{"formula": "Sr2PdAmO6", "sg": "P2_1/c, No. 14", "xc": "HSE06 hybrid DFT", "calculated band gap [eV]": 1.53}
{"formula": "MoN(11-20) [P6_3mc]/LiNbO2(0001) [P6_3/mmc] stack", "xc": "r²SCAN+rVV10 with HSE06 band edges", "remark": "this method failed a lab check: a barrier's change between two metals on one substrate", "electron barrier [eV]": 1.91, "hole barrier [eV]": 0.451}
{"formula": "YCrO3(100) [Pnma]/B6P(10-11) [R-3m] heterostructure", "xc": "r²SCAN+rVV10 with HSE06 band edges", "valence offset (film less substrate) [eV]": -1.52, "conduction offset (film less substrate) [eV]": -0.292}
{"formula": "AgAlSiTe4", "sg": "I-4, No. 82", "xc": "r²SCAN+rVV10 and r²SCAN", "remark": "signs depend on the cell's orientation", "piezoelectric strain coefficient (d14) [pC/N]": 2.6, "piezoelectric strain coefficient (d15) [pC/N]": 1.1, "piezoelectric strain coefficient (d31) [pC/N]": 0.7, "piezoelectric strain coefficient (d36) [pC/N]": 1.4}
{"formula": "NbSe2(0001) [P6_3/mmc] deposited on RbErS2(0001) [R-3m]", "xc": "r²SCAN+rVV10", "remark": "this method failed a lab check: work of separation", "work of separation [J/m²]": 0.50}
{"formula": "In2AsP", "sg": "I-42d", "case": "O on P's site", "xc": "r²SCAN+rVV10 with HSE06 band edges", "transition level above valence band (+1/0) [eV]": 0.86, "transition level below conduction band (+1/0) [eV]": 0.05}
{"formula": "ScZn4Ga2", "sg": "Cmmm, No. 65", "xc": "r2SCAN meta-GGA", "unscreened plasma energy of free electrons [eV]": 5.84, "least unscreened plasma energy over polarisations [eV]": 5.70, "lowest plasmon [eV]": 13.59, "plasmonic quality −ε1/ε2 at 633 nm": 0.01, "sunlight absorbed by an opaque piece [%]": 35, "daylight through a 10 nm film [%]": 14}
{"formula": "K3BAs2", "sg": "C2/c", "xc": "diffusion Monte Carlo on cohesion (with LDA's fixed nodes, against r²SCAN)", "correction by diffusion Monte Carlo to the cohesive energy [eV per atom]": 0.01}
{"formula": "AgVF6", "sg": "C2/m, No. 12", "xc": "r2SCAN meta-GGA", "formation energy [eV/atom]": -2.55}
{"formula": "(NH4)6Sb4(SO4)3F12", "sg": "P3", "expt.": "static permittivity = 7.6 (single crystal, along a, independent of temperature)", "xc": "DFT (PBE)", "remark": "it relaxed far from the starting structure", "static dielectric constant": 10.2}
{"formula": "La2Pd3CuSn4", "sg": "P-4m2, No. 115", "xc": "r2SCAN meta-GGA", "plasma frequency [eV]": 4.78, "rms Fermi velocity [×10⁵ m/s]": 6.74, "resistivity times mean free path [×10⁻¹⁶ Ω m²]": 14.9, "lowest plasma frequency [eV]": 3.93, "highest plasma frequency [eV]": 5.15, "resistivity times mean free path along best axis [×10⁻¹⁶ Ω m²]": 12.8}
{"formula": "Y3Mg", "sg": "P4/mmm", "xc": "r2SCAN meta-GGA", "electrons outside the atoms per formula unit": 0.07}
{"formula": "Sr3Ti2SnO9", "sg": "P-3m1, No. 164", "case": "Zr replacing Ti, 1 in 4", "xc": "HSE06 hybrid DFT", "calculated widest gap near the Fermi level [eV]": 4.193, "calculated gap between filled and empty levels [eV]": 4.193}
{"formula": "perovskite gadolinium nickelate", "sg": "Pnma, No. 62", "xc": "r²SCAN+DMFT at 600 K, paramagnetic, with an assumed rate for phonons", "resistivity at 600 K by DMFT [μΩ cm]": 203}
{"formula": "Na2Pb3PuS6", "sg": "C2/m, No. 12", "xc": "HSE06 hybrid DFT", "calculated least direct gap [eV]": 1.39}
{"formula": "vanadium(IV) oxide", "sg": "P1, No. 1", "xc": "r²SCAN+U", "elastic constant (C24) [GPa]": 14.5, "elastic constant (C25) [GPa]": -11.1, "elastic constant (C26) [GPa]": -7.1, "elastic constant (C34) [GPa]": 1.8, "elastic constant (C35) [GPa]": -11.0, "elastic constant (C36) [GPa]": 4.0}